First-principles data

* CoSr2O2Cl2 (I4/mmm): r2SCAN+U shortest Co–O bond length 2.03 angstrom, shortest Sr–O bond length 2.60 angstrom, shortest Co–Cl bond length 2.74 angstrom
* BaGaAl (C2): r2SCAN shortest Ga–Al bond length 2.54 angstrom, shortest Ba–Ga bond length 3.35 angstrom, shortest Ba–Al bond length 3.42 angstrom
* SrPtAs (P63/mmc): r2SCAN shortest Pt–As bond length 2.46 angstrom, shortest Sr–Pt bond length 3.34 angstrom
* Ga2InLa2 (Cmmm): r2SCAN closest Ga–Ga contact distance 2.50 angstrom, shortest In–Ga bond length 2.82 angstrom, shortest La–Ga bond length 3.25 angstrom
* PaY3Rb4S8 (R-3m): r2SCAN+rVV10 shortest Y–S bond length 2.77 angstrom, shortest Pa–S bond length 2.78 angstrom, shortest Rb–S bond length 3.29 angstrom
* double perovskite ReCaSr2O6: r2SCAN shortest Re–O bond length 1.89 angstrom, shortest Ca–O bond length 2.27 angstrom, shortest Sr–O bond length 2.51 angstrom
* Bi4Hg2YbEu (I4mm): r2SCAN+rVV10 shortest Hg–Bi bond length 3.16 angstrom, shortest Yb–Hg bond length 3.37 angstrom, closest Bi–Bi contact distance 3.38 angstrom, shortest Eu–Bi bond length 3.40 angstrom
* In3PtIr2Mg3 (P-62m): r2SCAN shortest Mg–Pt bond length 2.65 angstrom, shortest Mg–Ir bond length 2.76 angstrom, shortest Ir–In bond length 2.85 angstrom
* RbPuO6Se (P1): r2SCAN+U shortest Se–O bond length 1.70 angstrom, shortest Pu–O bond length 1.78 angstrom, shortest Rb–O bond length 2.85 angstrom
* β-indium monoselenide: r2SCAN+rVV10 shortest In–Se bond length 2.64 angstrom
* InKO (C2/m): r2SCAN+rVV10 shortest In–O bond length 2.21 angstrom, shortest K–O bond length 2.72 angstrom
* Sn3GaPt4Ca2 (P-4m2): r2SCAN shortest Pt–Sn bond length 2.60 angstrom, shortest Pt–Ga bond length 2.62 angstrom, shortest Ca–Pt bond length 3.38 angstrom
* Zn5Rh2Ba5 (C2/m): r2SCAN shortest Rh–Zn bond length 2.50 angstrom, shortest Ba–Zn bond length 3.30 angstrom, shortest Ba–Rh bond length 3.32 angstrom, closest Zn–Zn contact distance 3.32 angstrom
* C16H13NO4S (P-1): r2SCAN+rVV10 shortest H–N bond length 1.02 angstrom, shortest C–H bond length 1.08 angstrom, shortest C–O bond length 1.21 angstrom, closest C–C contact distance 1.36 angstrom, shortest O–S bond length 1.43 angstrom
* Ta2La2CaN6 (I4/mmm): r2SCAN shortest Ta–N bond length 1.92 angstrom, shortest La–N bond length 2.50 angstrom, shortest Ca–N bond length 2.62 angstrom
* Ca3LaIn4 (P4/mmm): r2SCAN shortest Ca–In bond length 3.31 angstrom, shortest La–In bond length 3.44 angstrom